DFT results

When ZnGeAs2(110) (I-42d) on top of CuInSe2(110) (I-42d) is calculated with r2SCAN+rVV10 with HSE06 band edges (remark: not checked against measurements), the VBO (ZnGeAs2 relative to CuInSe2) is 0.38 eV and the CBO (ZnGeAs2 relative to CuInSe2) is 0.66 eV. When CdTe(110) (F-43m) on top of AgI(110) (F-43m) is calculated with r2SCAN+rVV10 with dielectric-dependent hybrid r2SCAN band edges (remark: not checked against measurements), the VBO (CdTe relative to AgI) is 0.57 eV and the CBO (CdTe relative to AgI) is -0.79 eV. We ran r2SCAN+rVV10 with HSE06 band edges on Fm-3m SrF2(111) on P-3m1 MgAl2C2(0001) and found that its VBO (SrF2 relative to MgAl2C2) is -6.93 eV and its CBO (SrF2 relative to MgAl2C2) is -0.38 eV. When P3221 SiO2(01-11) on Pnma GeS(100) is calculated with r2SCAN+rVV10 with HSE06 band edges, the VBO (SiO2 relative to GeS) is -3.18 eV and the CBO (SiO2 relative to GeS) is 3.00 eV. We ran r2SCAN+rVV10 with HSE06 band edges on CaO(100) (Fm-3m) on top of ZnGeN2(010) (Pna21) and found that its VBO (CaO relative to ZnGeN2) is -0.09 eV and its CBO (CaO relative to ZnGeN2) is 1.96 eV. We ran r2SCAN+rVV10 with HSE06 band edges on P63/mmc Zr2N2S(0001) on P3121 Te(10-10) and found that its VBO (Zr2N2S relative to Te) is -0.778 eV and its CBO (Zr2N2S relative to Te) is 0.241 eV. When Lu2Ti2O7(100) (Fd-3m) on top of Zr3GeO8(001) (I-42m) is calculated with r2SCAN+rVV10 with HSE06 band edges, the VBO (Lu2Ti2O7 relative to Zr3GeO8) is -0.486 eV and the CBO (Lu2Ti2O7 relative to Zr3GeO8) is -1.93 eV. When NaCl(100) (Fm-3m) on top of CuBr(110) (F-43m), fit 2 is calculated with r2SCAN+rVV10 with HSE06 band edges, the VBO (NaCl relative to CuBr) is -2.54 eV and the CBO (NaCl relative to CuBr) is 1.96 eV. When YAlO3(100) (Pnma) on top of ZrO2(110) (Fm-3m) is calculated with r2SCAN+rVV10 with HSE06 band edges, the VBO (YAlO3 relative to ZrO2) is -1.61 eV and the CBO (YAlO3 relative to ZrO2) is 0.75 eV. When HgCdTe2(100) (P-4m2) [zincblende (110)] on top of Ba2ZnN2(110) (I4/mmm), fit 3 is calculated with r2SCAN+rVV10 with HSE06 band edges, the VBO (HgCdTe2 relative to Ba2ZnN2) is 0.154 eV and the CBO (HgCdTe2 relative to Ba2ZnN2) is -0.597 eV. When PbTi3O7(001) (P21/m) on top of Bi2Te3(0001) (R-3m) is calculated with r2SCAN+rVV10 with HSE06 band edges, the VBO (PbTi3O7 relative to Bi2Te3) is -1.63 eV and the CBO (PbTi3O7 relative to Bi2Te3) is 1.39 eV. We ran r2SCAN+rVV10 with HSE06 band edges on SrV2O6(001) (Pnma) on top of ZrO2(101) (P42/nmc), fit 2 and found that its VBO (SrV2O6 relative to ZrO2) is -0.138 eV and its CBO (SrV2O6 relative to ZrO2) is -1.62 eV.